Computed values

1. triclinic C8H15N5O8 (space group P-1, no. 2): r2SCAN+rVV10 m_e* (12° from a*) 3.2 m_0, m_e* at 13° from b 8.7 m_0, electron effective mass at 11° from the normal to the ab plane 34 m_0
2. monoclinic Mg2AgInS4 (space group Cm, no. 8): PET-MAD-S 1.6 (machine-learned potential) enthalpy of formation -1.11 eV/atom
3. rhombohedral SrZr4(AsO4)6 (space group R-3, no. 148), strontium vacancy (V(Sr)), in the growth that favours it most: r2SCAN with HSE06 band edges ΔH_f (E_F = E_VBM + E_g/2) 0.19 eV
4. rhombohedral LiCePo2 (space group R-3m, no. 166): r2SCAN+rVV10 shortest Li–Po bond length 3.14 Å, shortest Ce–Po bond length 3.27 Å
5. trigonal NiRuTeO6 (space group P-31c, no. 163): r2SCAN+U D(E_F) 0.11 per eV per atom
6. cubic ScPd2Bi (space group Fm-3m, no. 225): DFT-r2SCAN electron occupation of the 6p subshell per bismuth atom 3.6, Bi 6p-band center vs. E_F (occupied states) -3.95 eV
7. tetragonal Y2Sc4Ge3O2 (space group I4/mmm, no. 139), neutral germanium vacancy (V(Ge)) (8-fold site), 33-atom cell, from the pure elements: DFT-r2SCAN defect formation energy 4.07 eV
8. CuIn2Se4 (space group I-4): r2SCAN+rVV10 elastic constant C11 49.8 GPa, elastic constant C12 35.4 GPa, elastic constant C13 32.4 GPa, elastic constant C33 49.4 GPa, elastic constant C44 19.7 GPa, elastic constant C66 20.3 GPa
9. triclinic C27H24FeN2 (space group P1, no. 1): r2SCAN+rVV10 calculated band gap 2.27 eV
10. RbNaHfBr6 (space group P-31c): r2SCAN+rVV10 principal EFG component V_zz at the Br site 15.8 ×10²¹ V/m², asymmetry parameter of the electric field gradient at Br 0.12, Br NQCC (absolute value) 118 MHz, highest ν_NQR(Br) 59.2 MHz
11. triclinic CeB2O4Cl(001) surface (space group P-1, no. 2), top layer Cl, then Ce: r2SCAN+U half the trace of the surface stress tensor (tensile positive) 0.3 N/m
12. tetragonal NdBi2O4I (space group P4/mmm, no. 123), lead on the bismuth site (Pb(Bi)), in the growth that favours it most: r2SCAN with HSE06 band edges defect formation energy of the 0 charge state for E_F at the valence band edge 1.04 eV, defect formation energy of the -1 charge state for E_F at the valence band edge 1.42 eV
13. monoclinic Sc3O3N (space group P21/m, no. 11): DFT-HSE06 calculated E_g^dir 2.47 eV, calculated band gap in the presence of spin-orbit coupling 2.43 eV
14. monoclinic Ca3Pd7Si4 (space group C2/m, no. 12): DFT-r2SCAN Bader partial charge averaged over Ca sites 1.39 e, Bader partial charge averaged over Pd sites -0.73 e, Bader partial charge averaged over Si sites 0.23 e
15. orthorhombic ZnAl2SiO6 (space group Cmcm, no. 63): DFT-r2SCAN enthalpy of formation -2.91 eV/atom
16. tetragonal BaSrTi2N4 (space group P4mm, no. 99): DFT-r2SCAN shear modulus of elasticity 52.5 GPa, Young's modulus E 137 GPa, Poisson's ratio (μ) 0.31, mass density 5.12 g/cc, bulk modulus under hydrostatic loading 113 GPa, A^U 2.0
17. tetragonal PbO, at 600 K: r2SCAN+rVV10 force from third-order IFCs as % of that from second-order IFCs at classical thermal displacements 25, 4ph percentage of the scattering rate of heat-carrying modes 18, tunnelling contribution as a percentage of thermal conductivity 7
18. monoclinic Y2GeO5(10-1)/orthorhombic P(010) heterojunction, fit 2: r2SCAN+rVV10 with HSE06 band edges VBO (Y2GeO5 relative to P) -2.56 eV, CBO (Y2GeO5 relative to P) 2.91 eV
19. triclinic C19H13N3 (space group P-1, no. 2): r2SCAN+SOC valence-band spin splitting Δ_v 0.00 meV, valence-band linear Rashba/Dresselhaus spin-splitting coefficient 0.00 eV Å, conduction-electron spin splitting 0.00 meV, conduction-band spin-splitting coefficient α 0.00 eV Å
20. cubic Mn5GaS8 (space group F-43m, no. 216): DFT-r2SCAN electron occupation of the 3d subshell per manganese atom 5.3, Mn 3d-band center vs. E_F (occupied states) -3.20 eV, electron occupation of the 4s subshell per gallium atom 1.0, Ga 4s-band center vs. E_F (occupied states) -8.64 eV, electron occupation of the 4p subshell per gallium atom 1.7, electron occupation of the 3p subshell per sulfur atom 4.8
21. hexagonal K3P(10-10) surface (space group P63/mmc, no. 194), top layer a half-occupied layer of K, then K2P: r2SCAN+rVV10 Δz of surface K (positive away from the slab center) 0.01 Å
22. orthorhombic Li2AgSiF8 (space group Cmmm, no. 65): DFT-HSE06 calculated E_g^dir 3.08 eV
23. rhombohedral CdHg2ZnS4 (space group R3m, no. 160), gallium on the zinc site (Ga(Zn)), 1 in 4: optB88-vdW energy of substitution 0.70 eV
24. tetragonal MgYPd2 (space group P4/mmm, no. 123): DFT-HSE06 atomic volume 18.9 Å³/atom
25. monoclinic SrCuP2O7 (space group P21/c, no. 14): DFT-r2SCAN single-axis rms displacement u_rms (Sr, 0 K) 0.042 Å, single-axis rms displacement u_rms (Cu, 0 K) 0.042 Å, single-axis rms displacement u_rms (P, 0 K) 0.040 Å, single-axis rms displacement u_rms (O, 0 K) 0.058 Å
26. SrAl (space group P63/mmc), (10-10) surface, 7.7 Å film: DFT-r2SCAN E_vac − E_F 2.76 eV
27. orthorhombic YCu4Si2(151) surface (space group Cmmm, no. 65): DFT-r2SCAN specific surface energy 1.53 J/m^2
28. AlIn2GaO4F4 (space group Cm): DFT-HSE06 atomic volume 13.4 Å³/atom
29. F-43m CdTe(110) on R3m BaTiO3(11-20): r2SCAN+rVV10 with HSE06 band edges VBO (CdTe relative to BaTiO3) 2.10 eV, CBO (CdTe relative to BaTiO3) -0.276 eV
30. tetragonal Mg2In2Bi (space group P4/mbm, no. 127): r2SCAN+rVV10 R(450 nm) 79 %, R(550 nm) 84 %, R(633 nm) 86 %, R(650 nm) 87 %
31. rhombohedral Co3Pt2Fe3 (space group R-3m, no. 166): DFT-r2SCAN DOS within ~0.2 eV of E_F 0.656 states/eV per atom, spin polarisation of the electronic states near the Fermi level -57.74 %, max. atomic spin moment m_s 3.174 μB
32. monoclinic K2UZrS4 (space group P2/m, no. 10): DFT-r2SCAN enthalpy of formation -1.76 eV/atom